Simulation summary

| Formula | Space group | System | Functional | Remark | Result |
|---|---|---|---|---|---|
| orthorhombic InGaS3 | #36 | 2D sheet, 2 layers | MACE-MPA-0+D3(BJ) (machine-learned potential) | - | energy of cleavage 0.35 J m-2 |
| rhombohedral Rh4Zn3Sn | #166 | - | DFT (r2SCAN) | - | shortest Rh–Zn distance 2.55 Å; shortest Rh–Sn distance 2.64 Å |
| tetragonal Fr3RbSe2 | #115 | - | hybrid DFT (HSE06) | - | theoretical energy gap 2.10 eV |
| hexagonal Cu3Ta7O19 | #176 | - | r²SCAN+rVV10 | - | volumetric mass density 8.68 g/cm^3; energy above the lowest-energy combination of other phases 19 meV/atom; atomization energy per atom 7.02 eV per atom |
| AlP(110) (F-43m) on ScN(100) (Fm-3m) | - | - | r²SCAN+rVV10 | - | work of separation W_sep 0.77 J m-2; shortest interfacial contact distance 1.97 Å; interface dipole (ID) 1.99 eV |
| monoclinic Cu2HgSnTe2Se2 | #5 | at 300 K | r²SCAN+rVV10 | - | a-axis phonon thermal conductivity κph 1.6 W/(m·K); LTC along the b-axis 2.1 W/(m·K); phonon thermal conductivity parallel to c 2.0 W/(m·K) |
| monoclinic KNbO3 | #6 | Bi_Nb, 1 in 6 | hybrid DFT (HSE06) | doubtful: the cell isn't fully relaxed | theoretical largest gap near EF 2.977 eV; theoretical E_gap (HOMO-LUMO) 2.977 eV |
| rhombohedral Al8C3N4 | #166 | - | r²SCAN with spin–orbit coupling | The undoped crystal's own electrons and holes change the coefficient by 10 μV/K or more up to 10²¹ per cm³ at 300 K, up to 10²¹ at 600 K and up to 10²¹ at 900 K, and the second set's often at heavier doping and lower temperature too. Those values, of which some even have their sign reversed, hang on the overlap, and on giving electrons and holes the same relaxation time. r2SCAN can close a real gap. HSE06 gives these bands no gap | undoped Seebeck coefficient at 300 K 0 μV/K; undoped Seebeck coefficient at 600 K -1 μV/K; undoped Seebeck coefficient at 900 K -3 μV/K |